First-principles data

Task: estimate the DFT-PBEsol result for BeTa2 in I4/mcm, no. 140.
Answer: near-Fermi-level density of states (DOS, window half-width ≈ 0.2 eV) 0.696 states/eV per atom, isotropically averaged Drude plasma energy 4.359 eV, Drude plasma frequency for light polarized in the basal plane 3.873 eV, unscreened plasma frequency along c 5.196 eV, ρ × λ (directional average) 10.49 10⁻¹⁶ Ω m² and in-plane ρλ product 13.58 10⁻¹⁶ Ω m²